Computed values

PtSeTe/MoxW1−xTe2 (x = 0.25) van der Waals heterostructure
functional: r2SCAN+rVV10
interlayer binding energy per unit area: 15.74 meV/Å²
separation between the two sheets: 3.848 angstrom
interfacial dipole shift: 0.086 eV

scandium oxybromide/tin diselenide van der Waals heterostructure
functional: r2SCAN+rVV10
interlayer binding energy per unit area: 10.2 meV/Å²
separation between the two sheets: 3.56 angstrom
interfacial dipole shift: -0.0461 eV